Simulation summary

At the DFT (r2SCAN) level, Ca5P3F [No. 193] shows a P 3p orbital occupancy per atom of 5.0, a centroid of the occupied P 3p PDOS (E_VBM = 0) of -2.37 eV, a F 2p orbital occupancy per atom of 5.8 and a centroid of the occupied F 2p PDOS (E_VBM = 0) of -7.33 eV.
At the DFT (r2SCAN) level, La2InAl2 [No. 127] shows a La 5d orbital occupancy per atom of 2.2, an occupied La 5d band centre relative to EF of -1.52 eV, a La 4f orbital occupancy per atom of 0.1, an occupied La 4f band centre relative to EF of -1.03 eV, an In 5s orbital occupancy per atom of 1.1 and an occupied In 5s band centre relative to EF of -5.69 eV.
At the DFT (r2SCAN) level, Ba3In2Ga4 [No. 156] shows a Ga 4s orbital occupancy per atom of 1.2, an occupied Ga 4s band centre relative to EF of -6.12 eV, a Ga 4p orbital occupancy per atom of 2.5 and an occupied Ga 4p band centre relative to EF of -1.97 eV.
According to r2SCAN+U, BaHo2CoO5 [Pnma] has a Ba 5p orbital occupancy per atom of 5.9, a centroid of the occupied Ba 5p PDOS (E_VBM = 0) of -11.58 eV, a Ho 5d orbital occupancy per atom of 1.3, a centroid of the occupied Ho 5d PDOS (E_VBM = 0) of -3.18 eV, a Co 3d orbital occupancy per atom of 7.2 and a centroid of the occupied Co 3d PDOS (E_VBM = 0) of -2.91 eV.
At the DFT (r2SCAN) level, Y2CuGa2 [No. 127] shows a Ga 4p orbital occupancy per atom of 2.4 and an occupied Ga 4p band centre relative to EF of -1.99 eV.
According to DFT (r2SCAN), Cr4Mn2Zn3N3 [No. 15] has a Cr 3d orbital occupancy per atom of 4.9, an occupied Cr 3d band centre relative to EF of -2.67 eV, a Mn 3d orbital occupancy per atom of 5.5, an occupied Mn 3d band centre relative to EF of -3.23 eV, a Zn 3d orbital occupancy per atom of 10 and an occupied Zn 3d band centre relative to EF of -7.42 eV.
At the r2SCAN+rVV10 level, SrCuInTe3 [No. 11] shows a Cu 3d orbital occupancy per atom of 9.8, a centroid of the occupied Cu 3d PDOS (E_VBM = 0) of -2.47 eV, an In 5s orbital occupancy per atom of 1.1, a centroid of the occupied In 5s PDOS (E_VBM = 0) of -6.33 eV, an In 5p orbital occupancy per atom of 1.7 and a Te 5s orbital occupancy per atom of 1.8.
At the DFT (r2SCAN) level, Ti2Mn2RhIrGe2 [No. 115] shows a Ti 3d orbital occupancy per atom of 2.9, a centroid of the occupied Ti 3d PDOS (E_VBM = 0) of -2.93 eV, a Mn 3d orbital occupancy per atom of 6.1, a centroid of the occupied Mn 3d PDOS (E_VBM = 0) of -1.55 eV, a Rh 4d orbital occupancy per atom of 8.3 and a centroid of the occupied Rh 4d PDOS (E_VBM = 0) of -4.00 eV.
According to DFT (r2SCAN), Y2Ir5B2 [No. 166] has an Y 4d orbital occupancy per atom of 2.1, an occupied Y 4d band centre relative to EF of -2.70 eV, an Ir 5d orbital occupancy per atom of 7.9, an occupied Ir 5d band centre relative to EF of -3.12 eV, a B 2p orbital occupancy per atom of 2.5 and an occupied B 2p band centre relative to EF of -4.94 eV.
At the DFT (r2SCAN) level, Sr3Ag7Sb4 [No. 12] shows an Ag 4d orbital occupancy per atom of 9.9, an occupied Ag 4d band centre relative to EF of -4.96 eV, a Sb 5s orbital occupancy per atom of 1.8, an occupied Sb 5s band centre relative to EF of -9.54 eV, a Sb 5p orbital occupancy per atom of 4.4 and an occupied Sb 5p band centre relative to EF of -2.63 eV.
At the r2SCAN+rVV10 level, Cs3Hg2Cl2F5 [No. 139] shows a F 2p orbital occupancy per atom of 5.8 and a centroid of the occupied F 2p PDOS (E_VBM = 0) of -2.39 eV.
At the DFT (r2SCAN) level, CuFe2Se4 [No. 227] shows a Cu 3d orbital occupancy per atom of 9.6, an occupied Cu 3d band centre relative to EF of -2.72 eV, a Fe 3d orbital occupancy per atom of 6.4, an occupied Fe 3d band centre relative to EF of -3.56 eV, a Se 4p orbital occupancy per atom of 4.7 and an occupied Se 4p band centre relative to EF of -3.54 eV.